r2SCAN+rVV10 predicts that Zr2TaTe6 (C2/m, monoclinic) has a bulk modulus B of 30 GPa. r2SCAN meta-GGA gives LaRh2Ge (Cmcm, orthorhombic) an average La Bader charge of 1.57 e, an average Rh Bader charge of -0.81 e and an average Ge Bader charge of 0.06 e. r2SCAN meta-GGA predicts that Ta4Co4Si7 (I4/mmm, tetragonal) has a worst-axis ρ0λ of 25.6 ×10⁻¹⁶ Ω m². r2SCAN meta-GGA gives Ce2NbWN6 (P21/c, monoclinic) a total DOS at the Fermi energy calculated with SOC of 0.50 per eV per atom. RS-DDH predicts that C2N2S (Pbca, orthorhombic) ((100)-plane biaxial strain: +3%, cell clamped out of plane) has a calculated E_gap of 6.9 eV. r2SCAN shifted to the HSE06 gap predicts that KPd2S3 (R-3m, rhombohedral) has a RI at 589 nm (polarization ⊥ c) of 4.72 and a nc(589 nm) of 2.80. r2SCAN meta-GGA predicts that Ti3N (R-3c) has a temperature coefficient of resistance (TCR) at 300 K of 0.41 % per K, an electrical resistivity at 77 K of 7.7 μΩ·cm, a 8 nm wire resistivity at 300 K along the best of three axes of 62 μΩ·cm, a 300 K current-weighted mean free path of conduction electrons of 2.0 nm, a Drude momentum relaxation time at 300 K of 7.8 fs and an electronic thermal conductivity from the Wiedemann–Franz law at 300 K of 9.0 W/m-K. r2SCAN meta-GGA predicts that Sc2SbBi (P63/mmc, hexagonal) (external pressure of 1.5 GPa) has a wavenumber of the lowest-lying optical phonon at the Brillouin zone centre (negative if imaginary) of 59.64 cm⁻¹. r2SCAN+rVV10 predicts that Sn5GeSb4 (I4/mmm, tetragonal) has a tin 5s density of states at the Fermi energy per eV per tin atom of 0.099, a tin 5p density of states at the Fermi energy per eV per tin atom of 0.28, a germanium 4s density of states at the Fermi energy per eV per germanium atom of 0.046, a germanium 4p density of states at the Fermi energy per eV per germanium atom of 0.50, an antimony 5s density of states at the Fermi energy per eV per antimony atom of 0.034 and an antimony 5p density of states at the Fermi energy per eV per antimony atom of 0.44. r2SCAN+rVV10 gives Ba2CuO2Br (R-3m) a gravimetric heat capacity at constant volume (298 K) of 0.298 J/(g K). r2SCAN meta-GGA predicts that a (11-23)-oriented surface of Dy2Ir3Al (R-3m, rhombohedral) has a WF of 3.8 eV. r2SCAN+rVV10 predicts that chalcopyrite zinc germanium diphosphide has a C33 of 138 GPa, a C44 of 71.7 GPa and a C66 of 70.6 GPa. r2SCAN+rVV10 predicts that I4/mmm Sr4As2O(001) on Fm-3m CaO(100) has a work of separation of 0.652 J m-2, a shortest interatomic distance across the interface of 2.56 Å and an interface dipole potential step ΔV of 1.08 eV. r2SCAN meta-GGA predicts that Ba2AgCuSe2F2 (P-4m2) has an occupation n_4d per Ag atom of 9.8, a barycentre of the filled part of the Ag 4d band referenced to the valence band edge Ev of -4.00 eV, an occupation n_5p per Ba atom of 6.0, a barycentre of the filled part of the Ba 5p band referenced to the valence band edge Ev of -12.81 eV, an occupation n_3d per Cu atom of 9.9 and a barycentre of the filled part of the Cu 3d band referenced to the valence band edge Ev of -1.41 eV. r2SCAN+U gives NiIr3O6 (P2/m, monoclinic) a calculated Eg (with SOC) of 0.00 eV. r2SCAN+rVV10 predicts that amorphous Ta-Y-Ti-Si-O (cation ratio Ta:Y:Ti:Si = 70:17:8:5) (remark: a learned potential made the glass) has a density of 6.910 g/cm3, a Young modulus of 95.316 GPa, a mean cation coordination number of 5.740, a mean bond distance of 2.020 Å and a formation energy relative to the pure elements of -3.178 eV per atom. r2SCAN meta-GGA predicts that La2NiSi (R3m, rhombohedral) has an abs. cross section per particle volume (small sphere in water, 400–700 nm) of 18 μm²/μm³ and an abs. cross section per particle volume (small sphere in water, 700–1350 nm) of 5.7 μm²/μm³. r2SCAN meta-GGA gives a random alloy of Sc0.35In0.65NbO4 (P2/c) an E_form of -2.8 eV per atom. r2SCAN meta-GGA predicts that FeIr7 (Fm-3m, cubic) has a modulus of rigidity (G) of 212 GPa and a Young modulus of 528 GPa. r2SCAN+rVV10 with HSE06 band edges gives a F-for-Se substitution in CdAlAsSe (R3m, rhombohedral) a (1−/1+) level relative to the valence band maximum of 1.18 eV and a (1−/1+) level's depth below the conduction band minimum of 0.82 eV. HSE06 hybrid DFT predicts that BaAu2F8 (I-4, tetragonal) has a calculated direct gap Eg^dir of 4.79 eV, a calculated Eg (with SOC) of 4.60 eV and a calculated lowest direct bandgap including spin-orbit interaction of 4.60 eV. r2SCAN+rVV10 with HSE06 band edges predicts that monolayer MoSSe (S side down)/NbN(100) (remark: this method failed a lab check: a barrier's change between two contacts, against spectra) has a barrier height ΦBn of 0.349 eV and a barrier height ΦBp of 1.598 eV. r2SCAN+rVV10 gives InSn4Sb7 (P21/m) a hyperbolic bandwidth of 0.00 eV, a C* of 0.0, a lightness in CIE L*a*b* colour space of 94, a red–green coordinate a* of 0.00, a b* (yellowness/blueness) of 0.0 and a smallest principal value of ħω_p of 4.05 eV. r2SCAN meta-GGA gives NiGaS2 (I212121) (at 300 K) a phononic part of the thermal conductivity for heat flow along the crystallographic a axis of 4.0 W/m-K, a κph ∥ b of 3.6 W/m-K and a phonon thermal conductivity parallel to c of 3.8 W/m-K. r2SCAN meta-GGA predicts that Sr2Ru2Ga2C (C2/m, monoclinic) has a zz component of the Sr electric-field-gradient tensor in its principal axis system of -1.70 ×10²¹ V/m², a quadrupole asymmetry parameter for strontium of 0.36, a size of the Sr NMR quadrupolar coupling CQ of 12.5 MHz, a Sr NQR frequency ν_NQR (highest line) of 2.06 MHz, a zz component of the Ru electric-field-gradient tensor in its principal axis system of 5.58 ×10²¹ V/m² and a quadrupole asymmetry parameter for ruthenium of 0.29. r2SCAN meta-GGA predicts that Na2PtCl2F4 (C2/m, monoclinic) has a hole mass 25° off the ab-plane normal of 0.85 m0 and a mh* (∥ b) of 3.4 m0. r2SCAN meta-GGA gives Au2AgCu2Sn (P-4m2, tetragonal) an E_form of 0.2 eV per atom. evGW0@r2SCAN predicts that Sr2HgAsSb (Cmc21, orthorhombic) (+0.5% biaxial strain parallel to (001)) has a calculated E_gap of 0.3 eV. GGA-PBEsol predicts that Li2InGaO4 (I-4, tetragonal) has a volume per atom of 12 Å3/atom. r2SCAN on a learned potential's paths gives migration of the Ag interstitial in alpha-silver gallate (ion charge: 1, path: the easiest) a migration barrier of 0.06 eV. r2SCAN meta-GGA predicts that disodium disulfate (P-1, triclinic) has a second-order elastic constant C24 of -8.4 GPa, a second-order elastic constant C25 of -0.6 GPa, a second-order elastic constant C26 of -3.0 GPa, a second-order elastic constant C34 of -6.4 GPa, a second-order elastic constant C35 of 3.4 GPa and a second-order elastic constant C36 of -5.9 GPa. PET-MAD-S 1.6 (machine-learned potential) gives Li2MgHgF6 (R3, rhombohedral) an arithmetic mean of the Voigt and Reuss shear moduli of 27.13 GPa, a VRH-averaged elastic modulus E of 70.70 GPa, a C11 of 111.5 GPa, a C12 of 49.24 GPa, a C13 of 36.36 GPa and a C33 of 81.37 GPa.